Simulation summary

When GeS5Y5 (space group C2/m) is calculated with DFT-r2SCAN, the shear modulus is 49.1 GPa, the Young's modulus is 120 GPa, the Poisson ratio is 0.23, the density is 4.26 g/cm³, the hydrostatic bulk modulus is 73.3 GPa and the universal anisotropy index is 0.61. When Ta5Mo4Mn (space group P4/mmm) is calculated with DFT-r2SCAN, the shear modulus is 89.4 GPa, the Young's modulus is 239 GPa, the Poisson ratio is 0.34, the density is 13.8 g/cm³, the hydrostatic bulk modulus is 243 GPa and the universal anisotropy index is 0.45.